We ran r²SCAN+SOC on LaCu5 (F-43m) (on the lattice of LaAg5) and found that its DOS within ~0.2 eV of E$_{F}$ is 0.715 states/eV per atom. We ran r²SCAN+rVV10 on a (210)-oriented BeSiAs$_{2}$ surface (Pna2$_{1}$, #33) and found that its surface formation energy is 1.09 J/m^2.